Simulation summary

rev-vdW-DF2 run on Pt5Se9Te (space group Cm) finished: energy of formation = -0.37 eV per atom
r2SCAN run on Pd3CoLa2Ge4 (space group P4mm) finished: energy of formation = -0.78 eV per atom